Fm-3m Na2O(111) on R-3m Ba2NF(0001)
functional: r2SCAN+rVV10
W_sep: 0.517 J/m2
closest atomic contact across the interface: 2.44 Å
potential step due to the interface dipole: -0.842 eV

I4_1/amd scandium vanadate (101) covered by P4_2/mnm titanium dioxide (110), fit 3
functional: r2SCAN+rVV10
W_sep: 0.745 J/m2
closest atomic contact across the interface: 1.91 Å
potential step due to the interface dipole: 0.745 eV

P-3m1 Ni2In3 (01-11) covered by Im-3m iron (110)
functional: r2SCAN+rVV10
W_sep: 2.84 J/m2
closest atomic contact across the interface: 2.37 Å
contact potential: 0.77 eV

Rh(111) on Li2CO3(001) (zabuyelite structure)
functional: r2SCAN+rVV10
remark: this method failed a lab check: a work of adhesion's change between two substrates
W_sep: 0.510 J/m2
interfacial work of adhesion (bounded above by 2γ of the metal): 0.511 J/m2
equilibrium contact angle: 144 °

I4/mmm strontium peroxide (001) covered by F-43m boron arsenide (110)
functional: r2SCAN+rVV10
W_sep: 0.33 J/m2
closest atomic contact across the interface: 2.90 Å
potential step due to the interface dipole: 0.32 eV

Pnma nickel monosilicide (011) covered by I4/mcm dicobalt boride (101)
functional: r2SCAN+rVV10
W_sep: 4.46 J/m2
closest atomic contact across the interface: 2.11 Å
contact potential: -0.327 eV

Pca21 CoAsS(120) on C2/m AlWO4(20-1)
functional: r2SCAN+rVV10
W_sep: 0.61 J/m2
closest atomic contact across the interface: 1.86 Å
potential step due to the interface dipole: -1.10 eV

Pm-3m neodymium hexaboride (111) covered by Pm-3m Ti3InN (111)
functional: r2SCAN+rVV10
W_sep: 3.71 J/m2
closest atomic contact across the interface: 2.36 Å
contact potential: 0.47 eV